Calculations on NaMgScMoO6 (C2) with r2SCAN yield a magnetic moment of 0.00 μB per formula unit.
Calculations on KRaBaPt (P3m1) with r²SCAN+rVV10 yield a magnetic moment of 0.00 μB per formula unit.
Calculations on L12 Pd3Fe (Pm-3m) with PBE yield a magnetic moment of 4.28 μB per formula unit.
Calculations on Mn2Ge2P (P-4c2) with PBE yield a magnetic moment of 1.0 μB per formula unit.
With r2SCAN, we obtain for ScCrTeO6 (P321) (remark: the magnetic order is undecided) a magnetic moment of 1.00 μB per formula unit.
With r²SCAN+U, we obtain for barium iron oxide (Ba4Fe3O8) (I4/mmm) a magnetic moment of 0.00 μB per formula unit.
Calculations on palladium sulfide (Pd2S) (Pmna) with r²SCAN+rVV10 yield a magnetic moment of 0.00 μB per formula unit.
Calculations on MgNiO2 (P4/mmm) with r²SCAN+U yield a magnetic moment of 0.00 μB per formula unit.
With PBE, we obtain for BaBe2SbAs (P4/mmm) a magnetic moment of 0.00 μB per formula unit.
Calculations on bismuth copper selenide (BiCuSe2) (P3m1) with r²SCAN+rVV10 yield a magnetic moment of 0.00 μB per formula unit.
Calculations on melilite-type Sr2ZnSi2O7 with r2SCAN yield a magnetic moment of 0.00 μB per formula unit.
With r²SCAN+rVV10, we obtain for radium platinum hydride (RaPtH3) (I4/mmm) a magnetic moment of 0.00 μB per formula unit.